Simulation summary

According to revTPSS, A15 Mo3Si [Pm-3n] has a cell volume of 115.4 Å³ and a number of formula units Z of 2.
According to GGA-PBEsol, NaBO2 [#122] has a volume of the conventional unit cell of 135.8 Å³, a number of formula units Z of 4 and a volume per atom of 8.488 Å³.
At the DFT-LDA level, PdPtGe2 [Pmn21] shows a cell volume of 126.4 Å³, a number of atoms in the cell of 8 and a volume per atom of 15.80 Å³.
At the r²SCAN level, LiIr2Zn [#187] shows a unit-cell volume (Z = 1) of 54.60 Å³.
According to PET-OMat-S (machine-learned potential), Fe4Rh5Cu [P4/mmm] has a volume of the conventional unit cell (10 atoms) of 134.5 Å³.
At the r²SCAN+rVV10 level, Rb2RuCl5F [#107] shows a volume of the conventional unit cell of 459.2 Å³, a number of formula units Z of 2 and a volume per atom of 25.51 Å³.
According to r²SCAN, InAl4Sb5 [#44] has a conventional cell volume (20 atoms) of 610.0 Å³ and a volume per atom of 30.50 Å³.
At the BEEF-vdW level, C10H12As2O4 [#2] shows a conventional cell volume (Z = 1) of 348.9 Å³.
According to HSE, Sr6YRh(BO3)6 [R-3] has a unit cell volume (hexagonal axes) of 1187 Å³ and a number of atoms in the cell of 96.
According to r²SCAN, NaAuPb2 [#63] has a unit cell volume (Z = 4) of 433.1 Å³.
At the r²SCAN level, BaZnSn [#194] shows a unit cell volume (6 atoms) of 190.3 Å³.
At the GGA-PBEsol level, K2TiF6 [P-3m1] shows a unit cell volume (9 atoms) of 129.7 Å³ and a volume per atom of 14.41 Å³.
According to HISS, Nb5MnIr4 [#123] has a unit cell volume of 153.5 Å³ and a number of atoms in the cell of 10.
At the GGA-PBEsol level, Fe9Mo3Co2 [#38] shows a unit cell volume (28 atoms) of 329.3 Å³.
According to r²SCAN+U, Pu(SeO3)2 [#14] has a volume of the conventional unit cell of 528.1 Å³ and a number of formula units Z of 4.
According to GGA-PBEsol, CdAlF5 [#71] has a unit cell volume of 184.6 Å³ and a number of atoms in the cell of 14.
At the SevenNet-0+D3(BJ) (machine-learned potential) level, KNO2 [#5] shows a cell volume of 150.1 Å³ and a number of formula units Z of 2.
According to GGA-PBE, TaWCO [#156] has a volume of the conventional unit cell of 51.52 Å³, a number of formula units Z of 1 and a volume per atom of 12.88 Å³.
At the GGA-PBEsol level, MgZrO3 [#167] shows a unit cell volume (hexagonal axes, Z = 6) of 358.8 Å³.
At the r²SCAN level, Cd6HgS3Te4 [#160] shows a unit cell volume (hexagonal axes, 42 atoms) of 1296 Å³.
According to SCC-DFTB (tight binding), Ag [#166] has a unit cell volume (hexagonal axes, 9 atoms) of 173.3 Å³ and a volume per atom of 19.26 Å³.
At the r²SCAN level, Ni2CuAl3 [#65] shows a unit cell volume (Z = 2) of 145.1 Å³.
At the GGA-PBE level, LaTiGe [I4/mmm] shows a unit-cell volume of 286.1 Å³ and a number of formula units Z of 4.
According to r²SCAN, spinel ZnGa2O4 [#227] has a cell volume (56 atoms) of 577.4 Å³ and a volume per atom of 10.31 Å³.
At the r²SCAN level, Zn3SSeTe [#44] shows a cell volume (Z = 2) of 281.3 Å³.
According to r²SCAN, BaPd2SbAs [#139] has a cell volume V (20 atoms) of 461.2 Å³.
According to r²SCAN+rVV10, NaNpCl6 [#12] has a volume of the unit cell (Z = 2) of 450.6 Å³.
According to r²SCAN, Cs2GeClBr5 [#107] has a cell volume V (Z = 2) of 623.5 Å³.
At the r²SCAN level, chalcopyrite TlCuS2 shows a unit cell volume (Z = 4) of 356.2 Å³.
According to r²SCAN+rVV10, CoPt2IrTe6 [#160] has a cell volume (hexagonal axes, Z = 3) of 703.8 Å³.
At the SevenNet-l3i5 (machine-learned potential) level, AuGaTe2 [#129] shows a cell volume V of 202.9 Å³, a number of formula units Z of 2 and a volume per atom of 25.37 Å³.
According to GGA-PBE, PbTi2SnO6 [#123] has a conventional cell volume (Z = 1) of 124.0 Å³.